Simulation summary

* Mn6Rh5Pt (Cmmm, no. 65): r2SCAN meta-GGA energy above hull 9 meV/atom, cohesive energy 4.83 eV/atom, states at Fermi level 0.49 per eV per atom, unenhanced Sommerfeld coefficient 13.9 mJ/(mol K²), density 10.15 g/cm³, formation energy with spin-orbit coupling -0.470 eV/atom
* Co2PdRhSe6 (R3, no. 146): r2SCAN meta-GGA energy above hull 73 meV/atom, cohesive energy 3.74 eV/atom, states at Fermi level 0.38 per eV per atom, unenhanced Sommerfeld coefficient 8.9 mJ/(mol K²), density 7.30 g/cm³
* ScPdZnAl (F-43m): r2SCAN meta-GGA energy above hull 30 meV/atom, cohesive energy 3.99 eV/atom, states at Fermi level 0.40 per eV per atom, unenhanced Sommerfeld coefficient 3.76 mJ/(mol K²), density 6.34 g/cm³
* epsilon-copper(I) antimonide (Cu3Sb): r2SCAN meta-GGA energy above hull 101 meV/atom, cohesive energy 3.46 eV/atom, states at Fermi level 0.26 per eV per atom, unenhanced Sommerfeld coefficient 2.44 mJ/(mol K²), density 8.88 g/cm³, formation energy with spin-orbit coupling 0.104 eV/atom [experimental value: Cu3Sb (phase not stated): formation enthalpy = -2.5 kcal/mol (298 K)]
* Ti2V4Ge3C3 (C2/c): r2SCAN meta-GGA energy above hull 3 meV/atom, cohesive energy 5.87 eV/atom, states at Fermi level 0.56 per eV per atom, unenhanced Sommerfeld coefficient 16.0 mJ/(mol K²), density 6.28 g/cm³
* GdCu2 (Imma, no. 74): r2SCAN meta-GGA energy above hull 0.0 meV/atom, cohesive energy 4.14 eV/atom, states at Fermi level 0.54 per eV per atom, unenhanced Sommerfeld coefficient 3.84 mJ/(mol K²), density 8.77 g/cm³
* La3MgAg (Cmcm, no. 63): r2SCAN meta-GGA energy above hull 57 meV/atom, cohesive energy 3.38 eV/atom, states at Fermi level 0.96 per eV per atom, unenhanced Sommerfeld coefficient 11.30 mJ/(mol K²), density 5.81 g/cm³
* Hf4PdC3 (R-3m, no. 166): r2SCAN meta-GGA energy above hull 57 meV/atom, cohesive energy 7.50 eV/atom, states at Fermi level 0.37 per eV per atom, unenhanced Sommerfeld coefficient 6.88 mJ/(mol K²), density 12.59 g/cm³, formation energy with spin-orbit coupling -0.952 eV/atom
* Sr2CuHfSe5 (Cmc2_1, no. 36): r2SCAN+rVV10 energy above hull 37 meV/atom, cohesive energy 4.72 eV/atom, states at Fermi level 0.37 per eV per atom, unenhanced Sommerfeld coefficient 7.83 mJ/(mol K²), density 6.09 g/cm³, formation energy with spin-orbit coupling -1.580 eV/atom
* BaBe13 (Fm-3c, no. 226): r2SCAN meta-GGA energy above hull 36 meV/atom, cohesive energy 3.64 eV/atom, states at Fermi level 0.11 per eV per atom, unenhanced Sommerfeld coefficient 3.8 mJ/(mol K²), density 2.82 g/cm³
* MnHf2S4 (C2/m, no. 12): r2SCAN meta-GGA energy above hull 19 meV/atom, cohesive energy 5.53 eV/atom, states at Fermi level 0.27 per eV per atom, unenhanced Sommerfeld coefficient 4.48 mJ/(mol K²), density 6.67 g/cm³, formation energy with spin-orbit coupling -1.558 eV/atom
* Sr2Ir2ZnGa (Ibam): r2SCAN meta-GGA energy above hull 73 meV/atom, cohesive energy 4.11 eV/atom, states at Fermi level 0.21 per eV per atom, unenhanced Sommerfeld coefficient 3.00 mJ/(mol K²), density 8.59 g/cm³, formation energy with spin-orbit coupling -0.390 eV/atom
* Co7Ge3 (C2/m): r2SCAN meta-GGA energy above hull 75 meV/atom, cohesive energy 4.46 eV/atom, states at Fermi level 0.51 per eV per atom, unenhanced Sommerfeld coefficient 12.0 mJ/(mol K²), density 9.09 g/cm³
* Pd9CuAu2 (P4/mmm, no. 123): r2SCAN meta-GGA energy above hull 1 meV/atom, cohesive energy 4.03 eV/atom, states at Fermi level 1.21 per eV per atom, unenhanced Sommerfeld coefficient 34.1 mJ/(mol K²), density 12.98 g/cm³, formation energy with spin-orbit coupling -0.062 eV/atom
* CoIr3 (Cmmm, no. 65): r2SCAN meta-GGA energy above hull 21 meV/atom, cohesive energy 6.50 eV/atom, states at Fermi level 0.93 per eV per atom, unenhanced Sommerfeld coefficient 8.76 mJ/(mol K²), density 19.42 g/cm³, formation energy with spin-orbit coupling 0.011 eV/atom
* TiMnB (P-62m, no. 189): r2SCAN meta-GGA energy above hull 45 meV/atom, cohesive energy 5.28 eV/atom, states at Fermi level 0.37 per eV per atom, unenhanced Sommerfeld coefficient 2.64 mJ/(mol K²), density 5.80 g/cm³
* Nb2MoIn (P4/mmm, no. 123): r2SCAN meta-GGA energy above hull 72 meV/atom, cohesive energy 5.27 eV/atom, states at Fermi level 0.68 per eV per atom, unenhanced Sommerfeld coefficient 6.40 mJ/(mol K²), density 9.05 g/cm³
* Au6InAl3 (P21/m): r2SCAN meta-GGA energy above hull 61 meV/atom, cohesive energy 3.65 eV/atom, states at Fermi level 0.27 per eV per atom, unenhanced Sommerfeld coefficient 6.4 mJ/(mol K²), density 12.39 g/cm³, formation energy with spin-orbit coupling -0.292 eV/atom
* Sr3Cu2Ge3 (Cmcm, no. 63): r2SCAN meta-GGA energy above hull 38 meV/atom, cohesive energy 3.60 eV/atom, states at Fermi level 0.55 per eV per atom, unenhanced Sommerfeld coefficient 10.32 mJ/(mol K²), density 5.13 g/cm³
* Pt2HfGa (Fm-3m, no. 225): r2SCAN meta-GGA energy above hull 174 meV/atom, cohesive energy 6.04 eV/atom, states at Fermi level 0.47 per eV per atom, unenhanced Sommerfeld coefficient 4.44 mJ/(mol K²), density 15.98 g/cm³, formation energy with spin-orbit coupling -0.873 eV/atom
* SrCa5Zn6 (Cmmm, no. 65): r2SCAN meta-GGA energy above hull 36 meV/atom, cohesive energy 1.96 eV/atom, states at Fermi level 0.64 per eV per atom, unenhanced Sommerfeld coefficient 18.2 mJ/(mol K²), density 3.73 g/cm³
* YNiIr2Si2 (Imma, no. 74): r2SCAN meta-GGA energy above hull 24 meV/atom, cohesive energy 6.37 eV/atom, states at Fermi level 0.31 per eV per atom, unenhanced Sommerfeld coefficient 4.44 mJ/(mol K²), density 10.76 g/cm³, formation energy with spin-orbit coupling -0.959 eV/atom
* Ti2V2Ir (I4/mmm, no. 139): r2SCAN meta-GGA energy above hull 54 meV/atom, cohesive energy 5.65 eV/atom, states at Fermi level 0.80 per eV per atom, unenhanced Sommerfeld coefficient 9.35 mJ/(mol K²), density 8.86 g/cm³, formation energy with spin-orbit coupling -0.477 eV/atom
* FeHgAsO (P4/nmm, no. 129): r2SCAN meta-GGA energy above hull 393 meV/atom, cohesive energy 3.06 eV/atom, states at Fermi level 0.11 per eV per atom, unenhanced Sommerfeld coefficient 1.04 mJ/(mol K²), density 7.48 g/cm³, formation energy with spin-orbit coupling -0.368 eV/atom